Q: What does r²SCAN+rVV10 give for GaSeCl [No. 31]?
A: The average atomic basin volume of gallium from Bader analysis is 13.5 Å³, the average atomic basin volume of selenium from Bader analysis is 30.8 Å³ and the average atomic basin volume of chlorine from Bader analysis is 32.7 Å³.

Q: What does r2SCAN give for Zr4PdGa [I422]?
A: The average atomic basin volume of zirconium from Bader analysis is 19.3 Å³, the average atomic basin volume of palladium from Bader analysis is 22.9 Å³ and the average atomic basin volume of gallium from Bader analysis is 21.2 Å³.

Q: What does r2SCAN give for BaSrZnN2 [No. 107]?
A: The average atomic basin volume of barium from Bader analysis is 25.7 Å³, the average atomic basin volume of strontium from Bader analysis is 19.7 Å³, the average atomic basin volume of zinc from Bader analysis is 20.5 Å³ and the average atomic basin volume of nitrogen from Bader analysis is 19.2 Å³.

Task: estimate the r2SCAN result for Ca2TiSn2O8 [C2/m].
Answer: average atomic basin volume of calcium from Bader analysis 12.6 Å³, average atomic basin volume of titanium from Bader analysis 6.8 Å³, average atomic basin volume of tin from Bader analysis 10.2 Å³ and average atomic basin volume of oxygen from Bader analysis 15.1 Å³

Q: What does r2SCAN give for Mg2TaPd8 [No. 12]?
A: The average atomic basin volume of magnesium from Bader analysis is 5.5 Å³, the average atomic basin volume of tantalum from Bader analysis is 12.9 Å³ and the average atomic basin volume of palladium from Bader analysis is 18.1 Å³.

Task: estimate the r2SCAN result for La3Ge2Cl [No. 71].
Answer: average atomic basin volume of lanthanum from Bader analysis 24.8 Å³, average atomic basin volume of germanium from Bader analysis 37.7 Å³ and average atomic basin volume of chlorine from Bader analysis 28.6 Å³

Q: What does r2SCAN give for GeTa3S6 [No. 193]?
A: The average atomic basin volume of germanium from Bader analysis is 17.5 Å³, the average atomic basin volume of tantalum from Bader analysis is 13.1 Å³ and the average atomic basin volume of sulfur from Bader analysis is 23.4 Å³.

Task: estimate the r²SCAN+U result for Cr2TiO5 [C2/c].
Answer: average atomic basin volume of chromium from Bader analysis 7.7 Å³, average atomic basin volume of titanium from Bader analysis 6.8 Å³ and average atomic basin volume of oxygen from Bader analysis 11.9 Å³